DFT results

Within r2SCAN+U, Ni2InAlO5 in Cm, monoclinic is found to have a unit cell volume of 1505 Å³, a number of formula units Z of 16 and a volume per atom of 10.45 Å³.
Within r2SCAN, InBiO4 in P2/c, monoclinic is found to have a unit cell volume (12 atoms) of 156.7 Å³ and a volume per atom of 13.06 Å³.
Within r2SCAN+rVV10, Sn5Ge3O8 in P4mm, tetragonal is found to have a unit cell volume of 253.6 Å³ and a number of formula units Z of 1.
Within PET-OMAD-S (machine-learned potential), Ta2O5 in C2/m, monoclinic (remark: doubtful) is found to have a unit cell volume (14 atoms) of 192.9 Å³ and a volume per atom of 13.78 Å³.
Ti3Pd3GeSi2 in Imm2, orthorhombic was studied in SevenNet-l3i5 (machine-learned potential), where its unit cell volume equals 309.4 Å³, its number of formula units Z equals 2 and its volume per atom equals 17.19 Å³.
Pa2AlC2 in Pnma, orthorhombic was studied in r2SCAN, where its unit cell volume equals 327.2 Å³ and its number of atoms in the cell equals 20.
YRu3Si2 in P6/mmm was studied in r2SCAN, where its unit cell volume equals 95.80 Å³ and its number of atoms in the cell equals 6.
Ti2CuSn in Cmcm, orthorhombic was studied in r2SCAN, where its unit cell volume (16 atoms) equals 267.2 Å³.
NbCoGa2 in P4/mmm, tetragonal was studied in HSE06, where its unit cell volume (Z = 1) equals 56.79 Å³ and its volume per atom equals 14.20 Å³.
Within LDA, zinc-blende CdSe is found to have a unit cell volume (8 atoms) of 217.7 Å³.
K2Pt3S4 in Fmmm, orthorhombic was studied in r2SCAN, where its unit cell volume (36 atoms) equals 863.3 Å³.
InSiTe3 in P-31m, trigonal was studied in rVV10, where its unit cell volume (10 atoms) equals 321.9 Å³ and its volume per atom equals 32.19 Å³.
Within rev-vdW-DF2, Bi2MnTe4 in R-3m, rhombohedral is found to have a unit cell volume (hexagonal axes, 21 atoms) of 663.6 Å³ and a volume per atom of 31.60 Å³.
Within rev-vdW-DF2, WReS4 in P-6m2, hexagonal is found to have a unit cell volume of 107.0 Å³ and a number of atoms in the cell of 6.
Within PBEsol, YSc4 in I4/m, tetragonal is found to have a unit cell volume (10 atoms) of 249.5 Å³.
Within r2SCAN, In2BiTe in P-3m1, trigonal is found to have a unit cell volume (8 atoms) of 306.4 Å³ and a volume per atom of 38.30 Å³.
Ga2NTe in R-3m, rhombohedral was studied in PET-OMat-S (machine-learned potential), where its unit cell volume (hexagonal axes) equals 213.1 Å³ and its number of formula units Z equals 3.
Within PET-OMAD-S (machine-learned potential), hcp Zn in P63/mmc is found to have a unit cell volume (2 atoms) of 28.32 Å³.
TiVCSi in P-3m1, trigonal was studied in optB88-vdW, where its unit cell volume (8 atoms) equals 97.66 Å³.
Within BLYP, Heusler Co2FeGe is found to have a unit cell volume (16 atoms) of 198.7 Å³.
Zr2InN MAX phase was studied in PET-OMat-S (machine-learned potential), where its unit cell volume (Z = 2) equals 141.5 Å³ and its volume per atom equals 17.68 Å³.
GaInS2 in R3m, rhombohedral was studied in PET-OMAD-S (machine-learned potential), where its unit cell volume (hexagonal axes) equals 253.6 Å³ and its number of formula units Z equals 3.
K2ZnTiSe4 in C222, orthorhombic was studied in r2SCAN+rVV10, where its unit cell volume (Z = 2) equals 421.3 Å³.
Within HSE06, Ta3Ag in Pm-3n, cubic is found to have a unit cell volume (8 atoms) of 142.2 Å³ and a volume per atom of 17.77 Å³.
TcPd5 in C2/m was studied in r2SCAN, where its unit cell volume (12 atoms) equals 178.4 Å³ and its volume per atom equals 14.87 Å³.
Sc6TaNbO2 in Fm-3m was studied in PBEsol, where its unit cell volume equals 668.6 Å³ and its number of formula units Z equals 4.
Within r2SCAN, ThP2 in I4mm, tetragonal is found to have a unit cell volume (24 atoms) of 540.2 Å³.
Mg2NiCu in Fm-3m, cubic was studied in MACE-MPA-0 (machine-learned potential), where its unit cell volume (Z = 4) equals 239.4 Å³.
Pb2HgWO6 in R3, rhombohedral was studied in r2SCAN, where its unit cell volume (hexagonal axes) equals 449.1 Å³, its number of atoms in the cell equals 30 and its volume per atom equals 14.97 Å³.
Within rMS-RPBEl, InP in Cmc21, orthorhombic is found to have a unit cell volume of 210.4 Å³ and a number of atoms in the cell of 8.
BaAsO3 in Fm-3m was studied in LDA, where its unit cell volume equals 504.4 Å³, its number of formula units Z equals 8 and its volume per atom equals 12.61 Å³.
Within LDA, CsCl-type AlIr is found to have a unit cell volume of 26.22 Å³ and a number of formula units Z of 1.